ordered CaIn0.5Al0.5 (space group Amm2) by DFT (r2SCAN) => width of hyperbolic range 0.61 eV, mean interband ε2 from 800 to 2500 nm 18
La4Sb2AsTe (space group P2/m) by r²SCAN+rVV10 => width of hyperbolic range 0.00 eV, mean interband ε2 from 800 to 2500 nm 1.6
Sr2MgCu4Ga3 (space group P-4m2) by DFT (r2SCAN) => width of hyperbolic range 0.00 eV, mean interband ε2 from 800 to 2500 nm 35
Au5Bi2Sb2 (space group C2/m) by r²SCAN+rVV10 => width of hyperbolic range 0.00 eV, mean interband ε2 from 800 to 2500 nm 58
Sr3PdIn3Sn2 (space group P-62m) by DFT (r2SCAN) => width of hyperbolic range 0.00 eV, mean interband ε2 from 800 to 2500 nm 27
ordered Mg2.5Zn0.5Ga2 (space group P4/mmm) by DFT (r2SCAN) => width of hyperbolic range 0.00 eV, mean interband ε2 from 800 to 2500 nm 37
Y3Mg3RhCuAl (space group P-6) by DFT (r2SCAN) => width of hyperbolic range 0.00 eV, mean interband ε2 from 800 to 2500 nm 43
Ca2Pd2In (space group Cmmm) by DFT (r2SCAN) => width of hyperbolic range 0.00 eV, mean interband ε2 from 800 to 2500 nm 16